Calculated properties

Formula; Space group; Functional; Remark; Result
tetragonal Cs2SbO3F; I4mm, tetragonal; r2SCAN; -; "unit-cell volume 257.7 Å³; number of formula units Z 2"
monoclinic ZnInSb2Se4S2; P2_1/m, monoclinic; r2SCAN+rVV10; -; "volume of the conventional unit cell 513.0 Å³; number of formula units Z 2"
monoclinic SnSi2O6; C2, monoclinic; rigid-ion Morse (force field); doubtful: it relaxed to a cell whose proportions differ from the given one's by over 8%; "unit cell volume 266.9 Å³; number of formula units Z 2"
cubic LiYPtSi; F-43m, cubic; LDA; -; "conventional cell volume 254.3 Å³; number of atoms in the cell 16"
monoclinic NaGeBiTe3; Cm, monoclinic; r2SCAN; -; cell volume V (12 atoms) 372.5 Å³
triclinic Zn2Si5O12; P1, triclinic; r2SCAN; -; "volume of the conventional unit cell 255.0 Å³; number of formula units Z 1"
tetragonal CuNiCoFeO4; P4/nmm, tetragonal; r2SCAN+U; -; cell volume (16 atoms) 154.1 Å³
monoclinic GaAlS3; Cc, monoclinic; PET-MAD-S 1.6 (machine-learned potential); -; "volume of the conventional unit cell 438.0 Å³; number of atoms in the cell 20; volume per atom 21.90 Å³"
rhombohedral GeSn6C; R3m, rhombohedral; GFN1-xTB (tight binding); -; "unit cell volume (hexagonal axes) 675.3 Å³; number of atoms in the cell 24"
cubic platinum monogermanide (PtGe); F-43m, cubic; PET-MAD-S 1.6 (machine-learned potential); -; "unit cell volume 172.6 Å³; number of formula units Z 4"
rhombohedral Au3Ti6N4; R3m, rhombohedral; r2SCAN; -; unit cell volume (hexagonal axes, 39 atoms) 486.3 Å³
tetragonal MgCu2O3; P4mm, tetragonal; LDA; doubtful: it relaxed to a cell whose proportions differ from the given one's by over 8%; conventional cell volume (Z = 2) 120.7 Å³
monoclinic Rb2LiFe2S4; C2/m, monoclinic; r2SCAN; -; "volume of the unit cell 849.6 Å³; number of atoms in the cell 36; volume per atom 23.60 Å³"
SnGeO4; Pmn21; PBE; -; "unit cell volume 137.8 Å³; number of formula units Z 2"
MnPd5Au2; I4/mmm; r2SCAN; -; unit cell volume (16 atoms) 248.6 Å³
Mo; Ibam; HSE06; -; unit cell volume (12 atoms) 188.2 Å³